Computed values

HSE06 hybrid DFT predicts that a Ta-for-Y substitution in amorphous O60Y40 (site-to-site average) (remark: this method failed its lab check; a learned potential made the glass) has a double donor level (+/2+) above Ev of 4.28 eV, a double donor level (+/2+) below Ec of 0.90 eV, a donor level (0/+) above Ev of 4.22 eV, a donor ionization energy (0/+) of 0.96 eV and an acceptor ionization energy (-/0) of 4.59 eV.

HSE06 hybrid DFT gives interstitial Cu in RhF3 in R-3c a donor level (0/+) above Ev of 2.60 eV, a donor ionization energy (0/+) of 0.55 eV, an acceptor ionization energy (-/0) of 2.70 eV and an acceptor level (-/0) below Ec of 0.44 eV.

r2SCAN meta-GGA predicts that Al on Si's site next to F on C's site in 4H-SiC in P63mc has a transition level (0/2+) above Ev of 1.06 eV.

r2SCAN meta-GGA predicts that Au on Si's site next to interstitial C in diamond cubic Si in Fd-3m (remark: Au_Si–C_i(-1) can rearrange into a lower defect; Au_Si–C_i can rearrange into a lower defect) has an acceptor ionization energy (-/0) of 0.44 eV and a double acceptor level (2-/-) above Ev of 0.80 eV.

r²SCAN with HSE06 band edges predicts that a vanadium-for-In substitution in monoclinic Bi3InMo2O12 in No. 15 has a double donor level (+/2+) above Ev of 2.09 eV, a double donor level (+/2+) below Ec of 1.87 eV, a donor level (0/+) above Ev of 2.34 eV and a donor ionization energy (0/+) of 1.62 eV.

r²SCAN with HSE06 band edges predicts that a Br-for-Te substitution in marcasite FeTe2 in No. 58 has a donor level (0/+) above Ev of 0.33 eV, a donor ionization energy (0/+) of 0.76 eV, an acceptor ionization energy (-/0) of 0.78 eV and an acceptor level (-/0) below Ec of 0.31 eV.

HSE06 hybrid DFT gives a Ni-for-Mg substitution in orthorhombic BaCaMgSbP in No. 36 an acceptor ionization energy (-/0) of 0.60 eV and an acceptor level (-/0) below Ec of 0.70 eV.

HSE06 hybrid DFT predicts that an Al-for-Ti substitution in rhombohedral TiS2 in No. 166 has an acceptor ionization energy (-/0) of 0.00 eV and an acceptor level (-/0) below Ec of 0.66 eV.